Computed values

According to r2SCAN+rVV10, cubic BaSnO3 (Pm-3m) has a theoretical band gap of 1.68 eV. When BaSnO3 (Pm-3m) is measured, the band gap is 2.99 eV (cubic perovskite, single crystal, 298 K, indirect, melt-grown, undoped, optical absorption). According to HSE, rhombohedral HgMgSSe (R3m, No. 160) has a theoretical band gap of 1.24 eV. According to r²SCAN, monoclinic Au5Bi2Ge2 (C2/m, No. 12) has a theoretical band gap of 0.00 eV. At the r²SCAN level, monoclinic Co4P3Si (Pm, No. 6) shows a theoretical band gap of 0.00 eV. At the r²SCAN level, orthorhombic In7LaMg5 (Imm2, No. 44) shows a theoretical band gap of 0.00 eV. According to r²SCAN, BaRhCuSb2 (P4/nmm) has a theoretical band gap of 0.00 eV. At the HSE level, Ag2Cr3TaS8 (Pm) shows a theoretical band gap of 0.00 eV. At the HISS level, tetragonal GeNi2SbZr2 (I-42d, No. 122) shows a theoretical band gap of 0.00 eV. At the HSE level, trigonal Ga5La3O14Sn (P321, No. 150) (-2% (0001) biaxial strain) shows a theoretical band gap of 5.29 eV. Experiment gives unstrained Ga5La3O14Sn (langasite family, P321) a band gap of 4.6 eV. At the HSE level, trigonal Cl6PuRbSr (P-31c, No. 163) shows a theoretical band gap of 3.70 eV. According to HSE, NaInSe2 (I-42d) has a theoretical band gap of 2.38 eV. According to r²SCAN, rhombohedral Co8V5 (R-3m, No. 166) has a theoretical band gap of 0.00 eV.